DFT results

Q: What does r²SCAN+rVV10 give for La2PtP (space group R-3m)?
A: The plasma frequency is 3.49 eV, the rms Fermi velocity is 4.16 ×10⁵ m/s, the resistivity times mean free path is 17.9 ×10⁻¹⁶ Ω m², the lowest plasma frequency is 3.14 eV, the highest plasma frequency is 4.10 eV and the resistivity times mean free path along best axis is 13.6 ×10⁻¹⁶ Ω m².

Q: What does r2SCAN give for Ac₂VN₃ (space group C2/c)?
A: The plasma frequency is 1.65 eV, the rms Fermi velocity is 2.05 ×10⁵ m/s, the resistivity times mean free path is 40.7 ×10⁻¹⁶ Ω m², the lowest plasma frequency is 1.14 eV, the highest plasma frequency is 2.03 eV and the resistivity times mean free path along best axis is 29.4 ×10⁻¹⁶ Ω m².

Task: estimate the r²SCAN+rVV10 result for BaLaMnSe₄ (space group Cmcm).
Answer: plasma frequency 1.38 eV, rms Fermi velocity 3.81 ×10⁵ m/s, resistivity times mean free path 107 ×10⁻¹⁶ Ω m², lowest plasma frequency 0.91 eV, highest plasma frequency 1.58 eV and resistivity times mean free path along best axis 82.4 ×10⁻¹⁶ Ω m²

Task: estimate the r2SCAN result for TaFeIrAl (space group F-43m).
Answer: plasma frequency 2.73 eV, rms Fermi velocity 3.82 ×10⁵ m/s and resistivity times mean free path 26.7 ×10⁻¹⁶ Ω m²

Task: estimate the r2SCAN result for Rh₂AuIn₂ (space group P4/mbm).
Answer: plasma frequency 4.32 eV, rms Fermi velocity 5.65 ×10⁵ m/s, resistivity times mean free path 15.8 ×10⁻¹⁶ Ω m², lowest plasma frequency 4.23 eV, highest plasma frequency 4.50 eV and resistivity times mean free path along best axis 14.4 ×10⁻¹⁶ Ω m²

Task: estimate the r2SCAN result for NiZnGa₂ (space group Cmcm).
Answer: plasma frequency 5.64 eV, rms Fermi velocity 8.40 ×10⁵ m/s, resistivity times mean free path 13.8 ×10⁻¹⁶ Ω m², lowest plasma frequency 5.26 eV, highest plasma frequency 6.32 eV and resistivity times mean free path along best axis 11.5 ×10⁻¹⁶ Ω m²

Task: estimate the r2SCAN result for Yb5Ag3 (space group I4/mcm).
Answer: plasma frequency 2.18 eV, rms Fermi velocity 2.28 ×10⁵ m/s, resistivity times mean free path 26.1 ×10⁻¹⁶ Ω m², lowest plasma frequency 2.01 eV, highest plasma frequency 2.26 eV and resistivity times mean free path along best axis 24.2 ×10⁻¹⁶ Ω m²

Q: What does r2SCAN give for Y₂Ag₂Zn₃ (space group C2/m)?
A: The plasma frequency is 3.83 eV, the rms Fermi velocity is 4.87 ×10⁵ m/s, the resistivity times mean free path is 18.2 ×10⁻¹⁶ Ω m², the lowest plasma frequency is 3.16 eV, the highest plasma frequency is 4.34 eV and the resistivity times mean free path along best axis is 15.0 ×10⁻¹⁶ Ω m².